DFT results

Formula	Space group	Method	Result
Na2GeO3	Cmc21, orthorhombic	HSE06	cell volume V 334.1 Å³; number of formula units Z 4
Zn2GaNO2	Cmc21, orthorhombic	SevenNet-l3i5 (machine-learned potential)	cell volume V 294.0 Å³; number of formula units Z 4
ZnGeN2	R3m	PET-MAD-S 1.6 (machine-learned potential)	cell volume V (hexagonal axes) 138.3 Å³; number of atoms in the cell 12
PtPdTe4	P21/c, monoclinic	PBEsol	cell volume V (Z = 2) 283.9 Å³
carlfriesite (CaTe3O8)	-	r²SCAN+rVV10	cell volume V (48 atoms) 631.2 Å³; volume per atom 13.15 Å³
Au2Ag2SnSb	I4mm, tetragonal	SevenNet-l3i5 (machine-learned potential)	cell volume V (Z = 2) 255.3 Å³
Y3C2	P-3m1, trigonal	r2SCAN	cell volume V (Z = 1) 106.4 Å³
LiNbF6	R-3	r2SCAN	cell volume V (hexagonal axes, Z = 3) 321.6 Å³
ordered PbZr0.5Ti0.5O3	P4mm, tetragonal	LDA	cell volume V (10 atoms) 130.2 Å³
CsDySiS4	P212121, orthorhombic	r2SCAN	cell volume V (28 atoms) 759.6 Å³; volume per atom 27.13 Å³
SrTlO6I	P312, trigonal	HSE06	cell volume V 137.6 Å³; number of formula units Z 1
Ga3V3P8	P-6, hexagonal	PBEsol	cell volume V (Z = 1) 274.6 Å³